{"compound": "orthorhombic Ir1 Pd1 Ta1", "space_group": "Cmcm", "method": "r2SCAN", "R(450 nm) [%]": 51, "R(550 nm) [%]": 54, "R(633 nm) [%]": 55, "R(650 nm) [%]": 56}
{"compound": "rhombohedral Ca1 Ir1 La2", "space_group": "R-3m", "method": "r2SCAN", "R(450 nm) [%]": 29, "R(550 nm) [%]": 37, "R(633 nm) [%]": 56, "R(650 nm) [%]": 58}
{"compound": "tetragonal Ni1 O4 Sr1 Y1", "space_group": "I4mm", "method": "r²SCAN+U", "R(450 nm) [%]": 14, "R(550 nm) [%]": 9, "R(633 nm) [%]": 11, "R(650 nm) [%]": 12}
{"compound": "Sc4Al3Sn", "space_group": "Pmm2", "method": "r2SCAN", "R(450 nm) [%]": 42, "R(550 nm) [%]": 47, "R(633 nm) [%]": 48, "R(650 nm) [%]": 48}
{"compound": "monoclinic Au1 Ga2 Mg8", "space_group": "C2/m", "method": "r2SCAN", "R(450 nm) [%]": 77, "R(550 nm) [%]": 76, "R(633 nm) [%]": 73, "R(650 nm) [%]": 73}
{"compound": "Er2Mo2C3", "space_group": "C2/m", "method": "r2SCAN", "R(450 nm) [%]": 37, "R(550 nm) [%]": 45, "R(633 nm) [%]": 50, "R(650 nm) [%]": 50}
{"compound": "rhombohedral Ag1 Al1 Ba2 Mg6", "space_group": "R-3m", "method": "r2SCAN", "R(450 nm) [%]": 66, "R(550 nm) [%]": 65, "R(633 nm) [%]": 65, "R(650 nm) [%]": 64}
{"compound": "orthorhombic B10 Ca2 Ni1", "space_group": "Pbam", "method": "r2SCAN", "R(450 nm) [%]": 40, "R(550 nm) [%]": 47, "R(633 nm) [%]": 46, "R(650 nm) [%]": 46}
{"compound": "orthorhombic Mg1 Pd2 Sn2", "space_group": "Pmmn", "method": "r2SCAN", "R(450 nm) [%]": 51, "R(550 nm) [%]": 64, "R(633 nm) [%]": 65, "R(650 nm) [%]": 65}
{"compound": "orthorhombic Au1 Ca1 Mg4", "space_group": "Pmma", "method": "r2SCAN", "R(450 nm) [%]": 78, "R(550 nm) [%]": 75, "R(633 nm) [%]": 75, "R(650 nm) [%]": 75}
{"compound": "tetragonal Cr1 O4 Pd1", "space_group": "I4_1md", "method": "r2SCAN", "R(450 nm) [%]": 32, "R(550 nm) [%]": 28, "R(633 nm) [%]": 33, "R(650 nm) [%]": 34}
{"compound": "ZrZnGa", "space_group": "Pnma", "method": "r2SCAN", "R(450 nm) [%]": 46, "R(550 nm) [%]": 48, "R(633 nm) [%]": 49, "R(650 nm) [%]": 49}
{"compound": "ScZrFeCo", "space_group": "P4mm", "method": "r2SCAN", "R(450 nm) [%]": 50, "R(550 nm) [%]": 48, "R(633 nm) [%]": 54, "R(650 nm) [%]": 55}
{"compound": "rhombohedral Co3 Fe4", "space_group": "R-3m", "method": "r2SCAN", "R(450 nm) [%]": 52, "R(550 nm) [%]": 56, "R(633 nm) [%]": 59, "R(650 nm) [%]": 60}
{"compound": "orthorhombic Ir2 Mg2 Nb1", "space_group": "Cmmm", "method": "r2SCAN", "R(450 nm) [%]": 60, "R(550 nm) [%]": 60, "R(633 nm) [%]": 60, "R(650 nm) [%]": 60}
{"compound": "tetragonal As2 Pd4 Sb1 Sr1", "space_group": "P4/mmm", "method": "r2SCAN", "R(450 nm) [%]": 37, "R(550 nm) [%]": 46, "R(633 nm) [%]": 48, "R(650 nm) [%]": 49}
{"compound": "Y3Cu2Au4", "space_group": "C2/m", "method": "r2SCAN", "R(450 nm) [%]": 38, "R(550 nm) [%]": 66, "R(633 nm) [%]": 71, "R(650 nm) [%]": 71}
{"compound": "BaSn2P2", "space_group": "R-3m", "method": "r²SCAN+rVV10", "R(450 nm) [%]": 48, "R(550 nm) [%]": 48, "R(633 nm) [%]": 46, "R(650 nm) [%]": 46}
{"compound": "rhombohedral Ag1 Pd1 Rh2 Sc4", "space_group": "R-3m", "method": "r2SCAN", "R(450 nm) [%]": 31, "R(550 nm) [%]": 44, "R(633 nm) [%]": 54, "R(650 nm) [%]": 55}
{"compound": "La4SiPSe2", "space_group": "P2/m", "method": "r²SCAN+rVV10", "R(450 nm) [%]": 31, "R(550 nm) [%]": 26, "R(633 nm) [%]": 26, "R(650 nm) [%]": 27}
{"compound": "monoclinic Au1 Ca1 In1 Mg1", "space_group": "C2/m", "method": "r2SCAN", "R(450 nm) [%]": 63, "R(550 nm) [%]": 59, "R(633 nm) [%]": 57, "R(650 nm) [%]": 57}
{"compound": "tetragonal Ga1 Ir1 Mo1", "space_group": "I4mm", "method": "r2SCAN", "R(450 nm) [%]": 55, "R(550 nm) [%]": 53, "R(633 nm) [%]": 58, "R(650 nm) [%]": 58}
{"compound": "tetragonal As1 Cu2 La2 O2 Se1", "space_group": "P4mm", "method": "r2SCAN", "R(450 nm) [%]": 24, "R(550 nm) [%]": 22, "R(633 nm) [%]": 18, "R(650 nm) [%]": 17}
{"compound": "orthorhombic Al3 Mn1 Rh4", "space_group": "Pmmm", "method": "r2SCAN", "R(450 nm) [%]": 46, "R(550 nm) [%]": 49, "R(633 nm) [%]": 51, "R(650 nm) [%]": 51}
{"compound": "cubic Au2 Mg1 Sc1", "space_group": "Fm-3m", "method": "r2SCAN", "R(450 nm) [%]": 40, "R(550 nm) [%]": 50, "R(633 nm) [%]": 66, "R(650 nm) [%]": 71}
{"compound": "trigonal Pd13 Tl9", "space_group": "P-3m1", "method": "r2SCAN", "R(450 nm) [%]": 52, "R(550 nm) [%]": 58, "R(633 nm) [%]": 62, "R(650 nm) [%]": 63}
{"compound": "tetragonal Ni9 Ti2 Zn1", "space_group": "P4/mmm", "method": "r2SCAN", "R(450 nm) [%]": 65, "R(550 nm) [%]": 66, "R(633 nm) [%]": 68, "R(650 nm) [%]": 68}
{"compound": "orthorhombic C4 Pt1 Sc3", "space_group": "Immm", "method": "r2SCAN", "R(450 nm) [%]": 38, "R(550 nm) [%]": 44, "R(633 nm) [%]": 40, "R(650 nm) [%]": 40}
{"compound": "tetragonal Ba1 In3 Zn1", "space_group": "I4mm", "method": "r2SCAN", "R(450 nm) [%]": 63, "R(550 nm) [%]": 56, "R(633 nm) [%]": 57, "R(650 nm) [%]": 58}
{"compound": "RhAuZn4", "space_group": "Immm", "method": "r2SCAN", "R(450 nm) [%]": 44, "R(550 nm) [%]": 51, "R(633 nm) [%]": 58, "R(650 nm) [%]": 59}
{"compound": "HfMoCr4", "space_group": "F-43m", "method": "r2SCAN", "R(450 nm) [%]": 63, "R(550 nm) [%]": 66, "R(633 nm) [%]": 65, "R(650 nm) [%]": 65}
{"compound": "tetragonal In4 Rb1", "space_group": "I4/mmm", "method": "r2SCAN", "R(450 nm) [%]": 53, "R(550 nm) [%]": 64, "R(633 nm) [%]": 58, "R(650 nm) [%]": 59}